Simulation summary

## Y2SeS2 in Pnma
r2SCAN results
V/N: 23 Å³/atom

## BaBe2P2 in I4/mmm, #139
optB88-vdW results
V/N: 18 Å³/atom